DFT results

Q: What does r2SCAN+rVV10 give for the (010) surface of Sr4Te3Se in P2/c (ending in Sr2TeSe over Sr2Te2, from the bulk band edges)?
A: The conduction band minimum below the vacuum level is 2.42 eV.

Q: What does r2SCAN+rVV10 give for the (001) face of arsenopyrite-type FeAsSe (film thickness 10.8 Å)?
A: The conduction band minimum below the vacuum level is 5.03 eV.

Task: estimate the r2SCAN+rVV10 result for the (131) surface of PbS in Cmcm (ending in Pb over S, from the bulk band edges).
Answer: conduction band minimum below the vacuum level 3.62 eV
Measurements on PbS (Fm-3m) find a surface electron affinity of 4.6 eV (300 K).

Task: estimate the HSE12 result for a substitutional Pb impurity at the Tl site in a sheet of TlCaI3 (1 in every 6 substituted).
Answer: conduction band minimum below the vacuum level 2.66 eV

Task: estimate the r2SCAN result for the (001) face of MoEuO4F in P2_1/c (top layer O, then F (out of OF), O (out of OF) and Mo, from the bulk band edges).
Answer: conduction band minimum below the vacuum level 7.92 eV

Task: estimate the r2SCAN result for the (001) face of In5Y3S12 in P2_1/m (top layer S, then InS, from the bulk band edges).
Answer: conduction band minimum below the vacuum level 4.76 eV

Q: What does r2SCAN give for the (100) surface of Cs2AsF5 in I4mm (9.9 Å film)?
A: The conduction band minimum below the vacuum level is 1.24 eV.

Q: What does HSE06 give for the (010) face of layered perovskite Nb2Sr2O7 in Cmc2_1 (top layer O, then Sr, O and Nb, from the bulk band edges)?
A: The conduction band minimum below the vacuum level is 3.43 eV.

Q: What does HSE06 give for the (110) surface of CdGeAsP in Cc (ending in half a plane of As over Cd, from the bulk band edges)?
A: The conduction band minimum below the vacuum level is 3.66 eV.

Q: What does r2SCAN give for the (11-20) face of MoY6O12 in R-3 (top layer Y, then O, from the bulk band edges)?
A: The conduction band minimum below the vacuum level is 1.63 eV.

Q: What does r2SCAN+U give for the (10-17) surface of alpha-NaFeO2 in R-3m (ending in half a plane of Na over O, from the bulk band edges)?
A: The conduction band minimum below the vacuum level is 2.10 eV.

Task: estimate the r2SCAN result for the (103) face of Ca4P2O in I4/mmm (top layer a half layer of Ca, then P, from the bulk band edges).
Answer: conduction band minimum below the vacuum level 0.60 eV

Q: What does LDA give for a sheet of TiSn2S6 in R-3 (2 layers) (remark: doubtful: the cells may differ in a second way, such as a distortion that only some of them made, so their differences needn't come from the stated change)?
A: The conduction band minimum below the vacuum level is 6.44 eV.

Task: estimate the r2SCAN+rVV10 result for the (001) face of CuLaBaTe3 in Pnma (top layer Ba, then Te, from the bulk band edges).
Answer: conduction band minimum below the vacuum level 2.24 eV

Q: What does WC give for the (001) face of AlSiP3 in Pnma (film thickness 12.1 Å)?
A: The conduction band minimum below the vacuum level is 4.56 eV.

Task: estimate the r2SCAN+U result for the (100) face of V3Mg2O8 in C2/m (top layer Mg, then 2 O, from the bulk band edges).
Answer: conduction band minimum below the vacuum level 3.38 eV